[r2SCAN+rVV10] Cs2HgO2 in I4/mmm: E above hull = 0.0 meV per atom, cohesive energy = 2.80 eV/atom, density = 6.04 g/cm^3, energy of formation including the spin-orbit interaction = -1.215 eV/atom
[r2SCAN+rVV10] cubic MgTe in Fm3̄m: E above hull = 36 meV per atom, cohesive energy = 3.15 eV/atom, density = 4.85 g/cm^3, energy of formation including the spin-orbit interaction = -0.984 eV/atom [observed: MgTe (hexagonal, P63mc): density = 3.86 g/cm³; MgTe (phase not stated): cohesive energy = 132 kcal/mol (four-coordinate structure), formation enthalpy = -209.3 kJ/mol (298.15 K)]